Computed values

BiGaSb$_{2}$O$_{8}$ (C2/c, No. 15); r2SCAN meta-GGA; unit cell volume (Z = 4) 569.8 Å³
CuPtSn$_{8}$ (C222, No. 21); HSE06 hybrid DFT; unit cell volume 477.0 Å³; number of formula units Z 2
Ta$_{3}$Cu$_{2}$ (I4/mmm, No. 139); DFT (PBEsol); unit cell volume (Z = 2) 153.1 Å³
AuAg$_{7}$ (Pmm2, No. 25); GFN1-xTB (tight binding); unit cell volume 152.2 Å³; number of atoms in the cell 8